First-principles data

DFT-r2SCAN predicts that CdZn3S4 (I-42m) has a volume of the unit cell of 334.2 Å³ and a number of atoms in the cell of 16.

r2SCAN+rVV10 gives K2AuI (Fm-3m) a volume of the unit cell of 540.2 Å³ and a number of atoms in the cell of 16.

HSE06+D3 predicts that UO2F2 (uranium difluoride dioxide) (R-3m) has a volume of the unit cell (hexagonal axes, Z = 3) of 231.6 Å³ and a volume per atom of 15.44 Å³.

r2SCAN+U predicts that Sr2Co2O5 (C2) has a volume of the unit cell of 487.8 Å³ and a number of formula units Z of 4.

DFT-PBEsol gives Si3C4 (C2/m) a volume of the unit cell of 279.4 Å³ and a number of atoms in the cell of 28.

DFT-r2SCAN gives MgYPd4 (F-43m) a volume of the unit cell (Z = 4) of 425.6 Å³.

DFT-r2SCAN predicts that MgCd2Hg2Te5 (Imm2) has a volume of the unit cell of 701.0 Å³ and a number of formula units Z of 2.

PET-OMat-S+D3(BJ) (machine-learned potential) predicts that Ti2Si5C7 (R3m) has a volume of the unit cell (hexagonal axes, 42 atoms) of 463.2 Å³.

DFT-PBEsol predicts that CoV2 (Fm-3m) has a volume of the unit cell of 164.3 Å³, a number of atoms in the cell of 12 and a volume per atom of 13.69 Å³.

DFT-r2SCAN gives LaPdGe2 (Cmcm) a volume of the unit cell of 338.1 Å³ and a number of formula units Z of 4.

r2SCAN+D3(BJ) gives Po3Sb2 (R-3m) a volume of the unit cell (hexagonal axes, 15 atoms) of 516.7 Å³ and a volume per atom of 34.45 Å³.

DFT-PBE predicts that VRuCoNiSi8 (Cm) has a volume of the unit cell of 337.8 Å³ and a number of atoms in the cell of 24.

r2SCAN+rVV10 gives ZnAlPSe (R3m) a volume of the unit cell (hexagonal axes, Z = 3) of 255.6 Å³ and a volume per atom of 21.30 Å³.

DFT-r2SCAN gives Rh6Al5Si (Immm) a volume of the unit cell (24 atoms) of 315.1 Å³.

DFT-PBEsol gives Ta3ZrN4 (P-6m2) a volume of the unit cell of 87.45 Å³ and a number of formula units Z of 1.

DFT-r2SCAN gives MgOsF6 (R-3) a volume of the unit cell (hexagonal axes, 24 atoms) of 305.5 Å³.

DFT-r2SCAN gives Ta2AuC (P63/mmc) a volume of the unit cell of 117.8 Å³ and a number of atoms in the cell of 8.

DFT-r2SCAN gives Nd7Mn9O28 (Pm) a volume of the unit cell (Z = 1) of 511.3 Å³.

r2SCAN+U predicts that V2SiO4 (Fddd) has a volume of the unit cell (Z = 8) of 608.7 Å³ and a volume per atom of 10.87 Å³.

DFT-r2SCAN predicts that CoNi4Zn2Si8 (I-4m2) has a volume of the unit cell (Z = 2) of 392.7 Å³.

DFT-r2SCAN gives Ni2Pt2Al5Si3 (Fmm2) a volume of the unit cell (Z = 4) of 729.3 Å³.

rVV10 gives CoC4N2H4Br2 (Cmmm) (remark: doubtful: it relaxed to a cell whose proportions differ from the given one's by over 8%) a volume of the unit cell (26 atoms) of 314.7 Å³.

PET-MAD-S 1.6 (machine-learned potential) gives MgCNi3 (Pm-3m) a volume of the unit cell (Z = 1) of 54.22 Å³ and a volume per atom of 10.84 Å³.

SOGGA predicts that Sc2InGaN4 (Pm) has a volume of the unit cell (8 atoms) of 108.8 Å³ and a volume per atom of 13.60 Å³.